Calculated properties

Crystal; Space group; System; Functional; Remark; Result
KSr4B3O9; Ama2, #40; -; DFT-r2SCAN; signs depend on the cell's orientation; "r42 1.30 pm/V; r23 0.78 pm/V; r51 -0.58 pm/V; r13 -0.54 pm/V; r33 -0.10 pm/V"
AlPd8; I4/mmm, #139; at 3 GPa; DFT-r2SCAN; -; (V − V0)/V0 -1.550 %
NbTaSr4N2O6; Amm2, #38; -; DFT-r2SCAN; -; median photon energy of the optical transitions 6.715 eV
LaInTeO6; P312; -; DFT-r2SCAN; -; bulk modulus B0 134 GPa
stannite copper zinc tin selenide; -; Sn_{Zn} center; r²SCAN with HSE06 band edges; further charges may be stable; "zero-phonon line for hole capture in charge state +1 0.35 eV; Franck-Condon shift dFC for capture of a hole by a center of charge +1 0.21 eV; mean energy of the phonons coupled to hole capture by a centre of charge +1 19 meV; lower limit on the Huang–Rhys factor for hole capture by a center of charge +1 11.4; classical barrier for nonradiative hole capture in charge state +1 0.02 eV"
VMo2Se2Te4; P3m1, #156; (0001) biaxial strain, ε = +2%; rev-vdW-DF2; -; computed energy band gap 0.0 eV
HgCuAgSiS4; I-4, #82; (112) surface, outermost layer S, subsurface 2 S and, on the other side, outermost layer S, subsurface AgCuHgSi; DFT-r2SCAN; -; "averaged surface energy E_surf 0.45 J m-2; mean direction-averaged surface stress (tensile positive) 0.1 N/m"
plutonium(IV) selenite; P2_1/c, #14; -; DFT-r2SCAN; -; bulk modulus B0 46 GPa
MgCdSTe; Pmm2, #25; -; mBJ; -; computed direct gap Eg,dir 2.120 eV
CoYSb2; P4/nmm, #129; neutral H_{i} center, simulation box of 32 atoms; PBEsol+DMFT; -; "maximum long-time d-shell magnetic moment in the paramagnetic phase 0.554 μ_B; largest instantaneous d-shell magnetic moment 1.433 μ_B"
TiVCoAl; F-43m; -; r²SCAN with spin–orbit coupling; -; "orbital moment μL of V for spins parallel to the a axis -0.008 μ_B; orbital moment μL of Co for spins parallel to the a axis 0.005 μ_B"
V2TiSi6; C222, #21; -; DFT-r2SCAN; -; bulk modulus B0 175 GPa
orthorhombic cadmium diphosphide; -; -; r²SCAN shifted to the HSE06 gap; -; "computed absorption threshold measured from the band-gap energy 0.37 eV; lowest photon energy with direct absorption coefficient α_dir ≥ 10 μm⁻¹ 2.68 eV; α_dir(589 nm) 0.00 per μm; limiting efficiency of a 0.5-micrometre-thick solar cell based on the direct absorption spectrum 10.8 %"
chalcopyrite ZnSiSb2; -; temperature: 300, mass of: Zn, mass: 112.4; Boltzmann equation in r²SCAN+rVV10, with Zn's mass set to 112.4; -; "κl,avg (300 K, BTE, r2SCAN, mass of one element modified) 12.28 W m-1 K-1; largest eigenvalue of κ_lat (r2SCAN, phonon BTE, T = 300 K, one element's mass altered) 12.57 W m-1 K-1; minimum over directions of the lattice thermal conductivity κl at room temperature from r2SCAN Boltzmann transport with mass substitution on one element 11.70 W m-1 K-1; lattice thermal conductivity anisotropy κ_max/κ_min at room temperature with one element's mass changed (BTE, r2SCAN) 1.07; κ_lat (avg., isotopically pure, 300 K, r2SCAN-BTE, mass of one element modified) 12.75 W m-1 K-1; mean phonon Γ/ω at room temperature (r2SCAN BTE, atomic mass of one species altered) 0.60 %"
NbZrTe4; C2/m, #12; -; r²SCAN+rVV10; -; "ε″ (interband, 0.5 eV) 29; ε″ (interband, 0.75 eV) 20; ε″ (interband, 1 eV) 17; ε″ (interband, 1.25 eV) 12; ε″ (interband, 1.5 eV) 8.5; ε″ (interband, 2 eV) 6.9"
LaSr3P3; P2_13, #198; -; r²SCAN+rVV10; -; "mean force-constant self-term for Sr 78 N/m; mean force-constant self-term for La 99 N/m; mean force-constant self-term for P 85 N/m"
Nb3AlN; Cmcm; -; DFT-PBEsol; -; θD from the mean sound velocity 490.0 K
Mo2Rh5Pt5; C2/m; -; DFT-r2SCAN; -; DOS at the Fermi level (SOC included) 0.78 per eV per atom
Mg2BiO4; Fd-3m, #227; (111) surface; DFT-r2SCAN; -; surface energy σ 1.2 J m-2
Mg5Rh6Zn; Immm; -; DFT-r2SCAN; -; "n(Rh 4d) per atom summed over filled states 8.8; occupied Rh 4d band centre relative to EF -1.76 eV; n(Zn 3d) per atom summed over filled states 10; occupied Zn 3d band centre relative to EF -6.57 eV"
SnGe5S3Te3; Cm, #8; -; DFT-PBEsol; -; "lattice constant a 22.02 Å; b-axis length 4.017 Å; unit-cell edge length c 6.727 Å; density 5.536 g/cm³; mean NN distance 2.581 Å; lattice angle β of the conventional cell 104.3 degrees"
Mg5Sc; C2/m, #12; -; DFT-r2SCAN; -; "electric field gradient Vzz at Sc -2.04 ×10²¹ V/m²; scandium electric field gradient (EFG) asymmetry parameter 0.50; absolute value of eQV_zz/h at the scandium nucleus 10.8 MHz; highest Sc NQR frequency 2.26 MHz"
CuErPbS3; Cmcm, #63; -; r²SCAN shifted to the HSE06 gap; -; "index of refraction for a-polarized light (589 nm) 3.19; refractive index n along [010] at λ = 589 nm 3.07; refractive index nc at 589 nm 3.04"
Ca5Si2As6; Pbam; -; DFT-r2SCAN; -; "ratio of bulk modulus to shear modulus 1.68; longitudinal sound velocity 4.98 km s⁻¹; shear sound velocity 2.87 km s⁻¹; mean acoustic wave velocity 3.19 km s⁻¹; ΘD 330 K; theoretical minimum κL 0.72 W m-1 K-1"
MoAl2O6; P4_2/mnm, #136; Nb_{Mo} center; r²SCAN with HSE06 band edges; further charges may be stable; "zero-phonon transition energy for electron capture by the q = 0 defect 1.79 eV; relaxation energy E_rel (electron capture, initial charge 0) 0.87 eV; average phonon energy for electron capture in charge state 0 61 meV; lower limit on the Huang–Rhys factor for electron capture by a center of charge 0 14.3; classical activation energy for non-radiative electron capture by a centre of charge 0 0.25 eV; vertical emission energy for radiative electron capture by the 0 state 0.93 eV"
W2NiCoSb4; P-3m1, #164; -; DFT-r2SCAN; -; computed energy band gap 0.0 eV
Mn4HgGaC2; P-6m2; spins ferromagnetic; RPA@PBEsol; doubtful: it includes the strain energy of another functional's geometry; enthalpy of formation -0.1 eV/atom
ZrCu2Bi2O4S2; I4/mmm, #139; -; DFT-r2SCAN; -; atomic volume 15 A^3/atom
GaPtFeO6; P-31c, #163; -; r²SCAN+U; -; "hole effective mass mh* in the (001) plane 1.9 m_0; hole effective mass along [001] 2.4 m_0"
BaSr2Sb2; P-3m1; -; DFT (LDA); doubtful: the gap is so narrow that the bands may be inverted; hole conductivity effective mass (directional harmonic mean) 0.224 m_0
AlNiLa2O6; C2/m, #12; -; r²SCAN+U; -; net spin moment 0.1 μB per atom
ZrSe2S; P21/m; -; DFT-HSE06; -; computed Eg (monolayer) 1.36 eV